We ran r²SCAN on Hf$_{2}$Zr$_{2}$N$_{3}$ [C2/m, #12] and found that its V$_{zz}$(Hf) is -10.4 ×10²¹ V/m², its Hf-site field-gradient asymmetry parameter is 0.04, its Hf quadrupolar coupling magnitude is 849 MHz, its Hf NQR frequency ν$_{NQR}$ (highest line) is 182 MHz, its V$_{zz}$(Zr) is 0.45 ×10²¹ V/m² and its Zr-site field-gradient asymmetry parameter is 0.49.